Simulation summary

With DFT (PBEsol), we obtain for Sc3YAl2N6 [C2/m] a cell volume V (Z = 2) of 261.7 Å³. With PET-OMAD-S+D3(BJ) (machine-learned potential), we obtain for PS2 [C2/m] a cell volume V of 225.6 Å³ and a number of atoms in the cell of 12. With r²SCAN+rVV10, we obtain for Cs6Ag3Ta2SbTe12 [Cc] a cell volume V (96 atoms) of 3981 Å³ and a volume per atom of 41.47 Å³. With DFT-LDA, we obtain for SnSi3C4 [P-43m] a cell volume V of 89.76 Å³, a number of formula units Z of 1 and a volume per atom of 11.22 Å³. With DFT (PBE), we obtain for Tm3Mn4Ge4 [Immm] a cell volume V (Z = 2) of 386.1 Å³ and a volume per atom of 17.55 Å³. Calculations on maslovite (BiPtTe) with r²SCAN+rVV10 yield a cell volume V (Z = 4) of 300.2 Å³. Calculations on cubic caesium tin chloride [Pm-3m] with HSE06+D3 yield a cell volume V of 168.2 Å³, a number of atoms in the cell of 5 and a volume per atom of 33.65 Å³. With r2SCAN meta-GGA, we obtain for Ni2ZrAl [Fm-3m] a cell volume V of 225.1 Å³ and a number of atoms in the cell of 16. With r2SCAN meta-GGA, we obtain for Ti7Ta2Sn2C6As2 [R-3m] a cell volume V (hexagonal axes, 57 atoms) of 764.4 Å³. With DFT (PBEsol), we obtain for trimagnesium diphosphide (Mg3P2) [Ia-3] a cell volume V (80 atoms) of 1722 Å³. Calculations on LaCu2GaSe4 [I-42m] with r²SCAN+rVV10 yield a cell volume V (16 atoms) of 351.4 Å³ and a volume per atom of 21.96 Å³. With r2SCAN meta-GGA, we obtain for KCaCu2H6 [Fm-3m] a cell volume V (40 atoms) of 384.4 Å³. Calculations on Ba2Cu4USe6 [P21/c] with r2SCAN meta-GGA yield a cell volume V (26 atoms) of 615.9 Å³. With r2SCAN meta-GGA, we obtain for Ba2Ca(BO3)2 [C2/m] a cell volume V of 304.5 Å³ and a number of formula units Z of 2. With r²SCAN+D3(BJ)-ATM, we obtain for C2H6S6 [P2_1/c] a cell volume V (Z = 2) of 467.4 Å³. Calculations on WAg2Cu [Pmmm] with r2SCAN meta-GGA yield a cell volume V (4 atoms) of 61.77 Å³. With r2SCAN meta-GGA, we obtain for Sc6TeSSe [Cm] a cell volume V of 385.7 Å³ and a number of formula units Z of 2. Calculations on PbHgS2 [Pmc2_1] with HSE03 yield a cell volume V (8 atoms) of 242.7 Å³. With r²SCAN+rVV10, we obtain for Rb2Zn3SiP4 [Ibam] a cell volume V of 883.2 Å³ and a number of atoms in the cell of 40. Calculations on In3GaAlAs3Sb2 [Cm] with MACE-MPA-0+D3(BJ) (machine-learned potential) yield a cell volume V (40 atoms) of 1137 Å³. With DFT-LDA, we obtain for lead(II) zirconate (PbZrO3) [Amm2] a cell volume V (Z = 2) of 141.5 Å³. With DFT (PBEsol), we obtain for CsRbMnF5 [Pmmm] a cell volume V of 158.6 Å³, a number of atoms in the cell of 8 and a volume per atom of 19.83 Å³. With DFT (PBEsol), we obtain for Hf2NbSi2Ge [Cmmm] a cell volume V of 201.7 Å³, a number of atoms in the cell of 12 and a volume per atom of 16.81 Å³. Calculations on Ta2MoO6 [P4_2/mnm] with r²SCAN+U yield a cell volume V of 214.9 Å³ and a number of atoms in the cell of 18. With r2SCAN meta-GGA, we obtain for Na5Sc3O6F2 [R-3m] a cell volume V (hexagonal axes) of 561.6 Å³ and a number of formula units Z of 3. Calculations on CaMg3Rh4N4 [I-42m] with AM05 yield a cell volume V of 333.1 Å³ and a number of formula units Z of 2. Calculations on K2AgVSe4 [Fddd] with r2SCAN meta-GGA yield a cell volume V of 1865 Å³ and a number of formula units Z of 8. With PET-MAD-S 1.6 (machine-learned potential), we obtain for LiMgIn2 [F-43m] a cell volume V of 352.9 Å³, a number of formula units Z of 4 and a volume per atom of 22.06 Å³. Calculations on Hg3Zn2S5 [R3m] with MACE-MPA-0+D3(BJ) (machine-learned potential) yield a cell volume V (hexagonal axes) of 698.2 Å³ and a number of formula units Z of 3. Calculations on SiGe [R-3m] with GFN1-xTB (tight binding) yield a cell volume V (hexagonal axes) of 276.5 Å³, a number of formula units Z of 6 and a volume per atom of 23.04 Å³. Calculations on HfFe5B2 [Immm] with PET-OMat-S (machine-learned potential) yield a cell volume V of 174.5 Å³ and a number of atoms in the cell of 16. Calculations on Ge23Si4 [Fd-3m] with r²SCAN+rVV10 yield a cell volume V (Z = 8) of 4784 Å³.